Computed values

compound & symmetry & case & measured & method & result \\
\hline
zircon-type samarium orthovanadate & - & free holes & - & HSE & thermoelectric power (TEP) at 900 K with doping of 1e+18 per cubic centimetre 885 μV K⁻¹; thermoelectric power (TEP) at 900 K with doping of 1e+19 per cubic centimetre 686 μV K⁻¹; thermoelectric power (TEP) at 900 K with doping of 1e+20 per cubic centimetre 488 μV K⁻¹; thermoelectric power (TEP) at 900 K with doping of 1e+21 per cubic centimetre 290 μV K⁻¹ \\
C20H14O10Zn & P-1 & - & - & r²SCAN+rVV10 shifted to the HSE06 gap & E_onset (direct absorption, α = 1/μm) 3.52 eV; computed absorption onset relative to the band gap 0.02 eV; E_onset (direct absorption, α = 10/μm) 3.54 eV; direct contribution to the absorption coefficient at 589 nm 0.00 per μm; limiting efficiency of a 0.5-micrometre-thick solar cell based on the direct absorption spectrum 1.2 % \\
KBaFeO3 & Cmce & (010) surface, ending in K over O, from the bulk band edges & - & HSE & surface electron affinity χ -0.5 eV \\
Sb2OS2 & C2/m & - & refractive index 2.74 (kermesite, at 589 nm, middle principal value) & r²SCAN+rVV10 shifted to the HSE06 gap & long-wavelength refractive index 2.96; ε∞ 8.75; refractive index at 589 nm 3.36; long-wavelength birefringence 0.342; birefringence at 589 nm 0.446; E_onset (direct absorption, α = 1/μm) 1.96 eV \\